Computed values

orthorhombic HgGeS (Pmmn); r2SCAN + SOC (remark: The undoped crystal's own electrons and holes change the coefficient by 10 μV/K or more up to 10²⁰ per cm³ at 300 K, up to 10²⁰ at 600 K and up to 10²⁰ at 900 K, and the second set's often at heavier doping and lower temperature too. Those values, of which some even have their sign reversed, hang on the overlap, and on giving electrons and holes the same relaxation time. r2SCAN can close a real gap. HSE06 gives these bands no gap); undoped Seebeck coefficient (300 K): -8 μV/K; undoped Seebeck coefficient (600 K): -14 μV/K; undoped Seebeck coefficient (900 K): -23 μV/K
tetragonal HfTiPdAu (P4mm); r²SCAN; width of hyperbolic range: 0.00 eV; mean interband ε2 from 800 to 2500 nm: 38